DFT results

Task: estimate the r2SCAN result for Nb2Mn3Co (P63/mmc).
Answer: formation energy from the elements -0.08 eV/atom

Task: estimate the r2SCAN+rVV10 with HSE06 band edges result for a bcc K(110) contact to hexagonal BeO(11-20) (remark: this method failed a lab check: a barrier's change between two metals on one substrate).
Answer: Schottky barrier to the conduction band 2.97 eV and Schottky barrier to the valence band 6.62 eV

Q: What does r2SCAN give for K5(CN2)3 (Im-3m)?
A: The potassium 3p occupation number per atom is 6.0, the occupied K 3p band centre relative to E_F is -12.78 eV, the carbon 2p occupation number per atom is 2.0, the occupied C 2p band centre relative to E_F is -4.31 eV, the nitrogen 2p occupation number per atom is 4.0 and the occupied N 2p band centre relative to E_F is -2.56 eV.

Q: What does r2SCAN + SOC give for Zr6CoNi (I4/mmm)?
A: The cobalt orbital moment m_orb for S ∥ c is 0.053 μ_B, the nickel orbital moment m_orb for S ∥ c is 0.011 μ_B, the orbital moment per Co atom (M ∥ a) is 0.055 μ_B and the orbital moment per Ni atom (M ∥ a) is 0.033 μ_B.

Task: estimate the r2SCAN+rVV10 result for BaPtS2 (Cmcm).
Answer: volume 25.4 Å^3/atom

Task: estimate the r2SCAN result for Pd4PtAu (P4/mmm).
Answer: modulus of elasticity in shear 53.9 GPa, Young's modulus E 148 GPa, Poisson ratio 0.37, density 14.7 g/cm³, bulk modulus 190 GPa and A_U 0.91

Q: What does r2SCAN give for La3Ni3Cu (Cmcm)?
A: The elastic constant C11 is 106 GPa, the elastic constant C12 is 67.5 GPa, the elastic constant C13 is 61.9 GPa, the elastic constant C22 is 83.9 GPa, the elastic constant C23 is 69.8 GPa and the elastic constant C33 is 78.9 GPa.

Q: What does r2SCAN give for Sr2PtZn4Ge3 (P-4m2)?
A: The lightness in the CIE L*a*b* color space is 76, the CIE a* is 4, the CIELAB yellow-blue coordinate b* is -5 and the chroma C* is 7.

Q: What does r2SCAN give for Pr3SbO7 (Cmcm) (remark: 4f levels left out)?
A: The distance to the convex hull is 0.0 meV/atom, the density is 6.73 g/cm³ and the SOC-corrected formation energy is -3.052 eV/atom.

Task: estimate the r2SCAN+rVV10 and r2SCAN result for MoSeS (P-6m2).
Answer: hole–LO-phonon Fröhlich coupling α_h 0.023, binding energy of the hole polaron 0.88 meV and polaron effective mass m_p* (holes) 0.82 m_0

Q: What does r2SCAN+rVV10 give for C12H8CaN2O6 (P21/c)?
A: The valence-band hole effective mass at an angle of 13° to the reciprocal axis c* is 2.5 m_0, the hole eff. mass (b direction) is 6.6 m_0 and the hole effective mass at 13 degrees from the crystallographic a direction is 8.2 m_0.

Task: estimate the r2SCAN result for Pd2Te (P63/mmc).
Answer: density 9.651 g/cm³, mean nearest-neighbour distance 2.696 Å, cell length a 3.954 Å, unit-cell parameter c 8.654 Å and average of the 7 shortest interatomic distances from the Pd site 2.726 Å

Task: estimate the HSE06 result for AgBSe2 (Pna21).
Answer: computed minimum direct band gap 2.74 eV and computed band gap with SOC 2.70 eV

Task: estimate the r2SCAN result for V7Ga (I4/mmm).
Answer: lightness in the CIE L*a*b* color space 77, CIE a* 2, CIELAB yellow-blue coordinate b* 2 and chroma C* 3

Task: estimate the r2SCAN+rVV10 result for P6/mmm YSi2(10-10) on Pm-3m ScF3(100).
Answer: shortest nearest-neighbour distance across the interface 2.46 Å and dipole potential step across the interface -0.90 eV

Task: estimate the r2SCAN result for Na4ScPu3S8 (R-3m).
Answer: distance to the convex hull 9 meV/atom, E_coh 4.55 eV/atom, density 5.10 g/cm³ and SOC-corrected formation energy -1.937 eV/atom

Task: estimate the r2SCAN+U result for TiNbO4 (Pc).
Answer: total magnetic moment per atom 0.17 μ_B/atom

Q: What does r2SCAN with HSE06 band edges give for Ho_Mg in hexagonal RbMgF3 (P63/mmc) (crystallographic site 2a located at 0, 0, 0) (remark: 4f levels left out)?
A: The (0/+) level relative to the valence band maximum is 8.36 eV and the (0/+) level's depth below the conduction band minimum is 0.94 eV.

Task: estimate the r2SCAN result for orthorhombic SrCuO2.
Answer: elastic constant C44 82.0 GPa, elastic constant C55 36.2 GPa and elastic constant C66 22.0 GPa

Q: What does r2SCAN give for LaIn(AsO4)2 (I-4)?
A: The minimum As–O interatomic distance is 1.70 Å, the minimum In–O interatomic distance is 2.28 Å and the minimum La–O interatomic distance is 2.41 Å.

Task: estimate the PET-OMat-S (machine-learned potential) result for the (110) surface plane of Fe3PtPd2 (Pmmm) (film 4.3 angstroms in thickness).
Answer: γ_surf 1.63 J/m²

Q: What does r2SCAN give for RhOF (P21)?
A: The rhodium 4d occupation number per atom is 7.2, the DOS-weighted average of E − E_VBM over occupied Rh 4d states is -2.88 eV, the oxygen 2p occupation number per atom is 4.8, the DOS-weighted average of E − E_VBM over occupied O 2p states is -4.88 eV, the fluorine 2p occupation number per atom is 5.6 and the DOS-weighted average of E − E_VBM over occupied F 2p states is -6.26 eV.

Task: estimate the r2SCAN result for LaRuGa5 (P4/mmm).
Answer: N(E_F) 0.32 per eV per atom

Task: estimate the r2SCAN result for Sr2ScSbO6 (C2/m).
Answer: volume 13.0 Å^3/atom

Task: estimate the r2SCAN with HSE06 band edges result for interstitial Se in Mg2SiSe4 (Pnma).
Answer: (+/2+) level relative to the valence band maximum 0.36 eV, (+/2+) level's depth below the conduction band minimum 2.71 eV, (0/+) level relative to the valence band maximum 0.50 eV, (0/+) level's depth below the conduction band minimum 2.57 eV, (2-/0) level relative to the valence band maximum 2.47 eV and (2-/0) level's depth below the conduction band minimum 0.59 eV

Task: estimate the r2SCAN result for Zr2GeC MAX phase.
Answer: minimum Zr–C interatomic distance 2.31 Å and minimum Zr–Ge interatomic distance 2.89 Å

Q: What does r2SCAN give for Na3BiMg2O6 (C2/m)?
A: The F_vib(50 K) is 60 meV/atom, the F_vib(100 K) is 59 meV/atom, the F_vib(200 K) is 51 meV/atom, the F_vib(298 K) is 35 meV/atom, the F_vib(600 K) is -50 meV/atom and the F_vib(1000 K) is -221 meV/atom.

Q: What does HSE06 give for Rb2K2PdO4 (C2/m)?
A: The maximum absolute site-projected moment within Pd spheres is 0.68 μ_B and the maximum absolute site-projected moment within O spheres is 0.34 μ_B.

Task: estimate the r2SCAN + SOC result for free holes in K3Ta(O2)4 (I-42m) (remark: The holes are so heavy that they may hop rather than move in bands, which the calculation assumes).
Answer: Seebeck coefficient at 600 K and a carrier concentration of 1e+18 cm⁻³ 796 uV/K, Seebeck coefficient at 600 K and a carrier concentration of 1e+19 cm⁻³ 598 uV/K, Seebeck coefficient at 600 K and a carrier concentration of 1e+20 cm⁻³ 400 uV/K and Seebeck coefficient at 600 K and a carrier concentration of 1e+21 cm⁻³ 202 uV/K

Q: What does r2SCAN+U give for TlNp2Cl7 (C2/m)?
A: The thallium 6s occupation number per atom is 2.0, the DOS-weighted average of E − E_VBM over occupied Tl 6s states is -4.62 eV, the thallium 6p occupation number per atom is 0.5, the neptunium 6d occupation number per atom is 1.6, the neptunium 5f occupation number per atom is 4.2 and the DOS-weighted average of E − E_VBM over occupied Np 5f states is -0.38 eV.

Q: What does r2SCAN give for Ba2PtZn7 (P-4m2)?
A: The imaginary part of the interband dielectric function at 0.5 eV is 95, the imaginary part of the interband dielectric function at 0.75 eV is 56, the imaginary part of the interband dielectric function at 1 eV is 40, the imaginary part of the interband dielectric function at 1.25 eV is 27, the imaginary part of the interband dielectric function at 1.5 eV is 21 and the imaginary part of the interband dielectric function at 2 eV is 13.

Task: estimate the HSE06 result for the (101) surface plane of Sc3RhCo2 (P4/mmm) (film 5.9 angstroms in thickness).
Answer: computed band-gap energy 0.00 eV